Calculated properties

Calculations on Y2ZrO5 (space group Pnma) with first-order quasi-harmonic phonons in HSE06 (with r2SCAN's k-mesh correction) yield a volume at 300 K with vibrations by HSE06 of 11.83 Å³ per atom and a share of the positive part of the expansion at 300 K that modes with a negative Grüneisen parameter cancel, by HSE06 of 0.00 %.